{"formula": "FrUTaO6", "sg": "P21", "case": "no spin", "xc": "r2SCAN", "bulk modulus [GPa]": 88}
{"formula": "ordered Cs0.5K0.5Br", "sg": "P4/mmm, tetragonal", "xc": "PET-OMAD-S (machine-learned potential)", "bulk modulus [GPa]": 12}